WC run on fluorite-type germanium dioxide finished: volume of the conventional unit cell = 112.0 Å³, number of formula units Z = 4
hybrid DFT (HSE06) run on tetragonal Mg₂CdZnSe₄ (I-42m) finished: volume of the conventional unit cell = 418.1 Å³, number of formula units Z = 2
B3LYP run on tetragonal barium manganese arsenide (I4/mmm) finished: volume of the conventional unit cell (10 atoms) = 251.9 Å³
DFT (r2SCAN) run on Bi15NiV16O64 (I-4m2) finished: volume of the conventional unit cell = 2703 Å³, number of atoms in the cell = 192
rev-vdW-DF2 run on tetragonal SiSeS (P-4m2) finished: volume of the conventional unit cell = 135.8 Å³, number of formula units Z = 2
r²SCAN+rVV10 run on rhombohedral platinum sesquisulfide (R-3m) finished: volume of the conventional unit cell (hexagonal axes, Z = 6) = 540.0 Å³, volume per atom = 18.00 Å³
DFT (PBEsol) run on orthorhombic InPtZn (Imma) finished: volume of the conventional unit cell = 202.0 Å³, number of atoms in the cell = 12
GFN1-xTB (tight binding) run on hexagonal lead telluride (P6₃/mmc) finished: volume of the conventional unit cell = 120.5 Å³, number of formula units Z = 2
GFN1-xTB (tight binding) run on trigonal Ti₅NbN₆ (P-3m1) finished: volume of the conventional unit cell (12 atoms) = 102.6 Å³
SCAN run on B2 TiOs finished: volume of the conventional unit cell (2 atoms) = 28.82 Å³
DFT (r2SCAN) run on trigonal RaSrPd₂O₆ (P3m1) finished: volume of the conventional unit cell = 150.8 Å³, number of formula units Z = 1
DFT (PBEsol) run on hexagonal ThCoSn (P-62m) finished: volume of the conventional unit cell (9 atoms) = 183.3 Å³
SCAN run on cubic W₃Rh (Pm-3m) finished: volume of the conventional unit cell (Z = 1) = 59.80 Å³
DFT (PBEsol) run on monoclinic mercury selenide (C2/c) finished: volume of the conventional unit cell (Z = 20) = 1161 Å³
r²SCAN-L run on Mg2NiCd (Fm-3m) finished: volume of the conventional unit cell (Z = 4) = 270.7 Å³, volume per atom = 16.92 Å³
DFT (r2SCAN) run on Na2PtS2 (Cmc21) finished: volume of the conventional unit cell (Z = 4) = 399.8 Å³
r²SCAN+U+rVV10 run on orthorhombic Tl₂Fe₂Cl₇ (Imma) finished: volume of the conventional unit cell (Z = 4) = 1135 Å³, volume per atom = 25.80 Å³
hybrid DFT (HSE06) run on LaAgMgIn4 (P4/mmm) finished: volume of the conventional unit cell (Z = 1) = 178.7 Å³, volume per atom = 25.53 Å³
r²SCAN+U run on Mg17Ni18RhO36 (P-1) finished: volume of the conventional unit cell = 665.3 Å³, number of atoms in the cell = 72
PET-OMat-S (machine-learned potential) run on trigonal Ru₄IrCo (P3m1) finished: volume of the conventional unit cell (6 atoms) = 80.84 Å³
DFT (r2SCAN) run on orthorhombic disilicon dinitride oxide (Cmc2₁) finished: volume of the conventional unit cell = 237.4 Å³, number of formula units Z = 4
r²SCAN+rVV10 run on triclinic Bi₁₆O₇SF₃₂ (P1) finished: volume of the conventional unit cell = 789.0 Å³, number of atoms in the cell = 56
DFT (r2SCAN) run on cubic Pd₄In₅Ga₃ (P-43m) finished: volume of the conventional unit cell = 242.5 Å³, number of formula units Z = 1
r²SCAN+rVV10 run on orthorhombic CsCdAuS₂ (Cmme) finished: volume of the conventional unit cell (20 atoms) = 551.8 Å³, volume per atom = 27.59 Å³
DFT (PBEsol) run on BaAg2TlSe4 (I-42m) finished: volume of the conventional unit cell (16 atoms) = 426.3 Å³
hybrid DFT (HSE06) run on L12 Pd₃Sn finished: volume of the conventional unit cell (4 atoms) = 64.05 Å³
DFT (r2SCAN) run on cubic MoZn₃ (Pm-3m) finished: volume of the conventional unit cell = 55.96 Å³, number of atoms in the cell = 4, volume per atom = 13.99 Å³
DFT (PBEsol) run on hexagonal ordered Mg₀.₅Zn₀.₅Se (P6₃mc) finished: volume of the conventional unit cell (8 atoms) = 194.1 Å³
GFN1-xTB (tight binding) run on Ga3AlP4 (Cm) finished: volume of the conventional unit cell = 355.3 Å³, number of formula units Z = 2, volume per atom = 22.21 Å³
r²SCAN+rVV10 run on monoclinic TlAgLaCl₅ (C2/c) finished: volume of the conventional unit cell = 956.2 Å³, number of formula units Z = 4, volume per atom = 29.88 Å³
DFT (PBEsol) run on orthorhombic Bi₂Te₂Se (Immm) finished: volume of the conventional unit cell (10 atoms) = 328.6 Å³, volume per atom = 32.86 Å³
GFN1-xTB (tight binding) run on 3R-tungsten diselenide (R3m) finished: volume of the conventional unit cell (hexagonal axes, Z = 3) = 168.7 Å³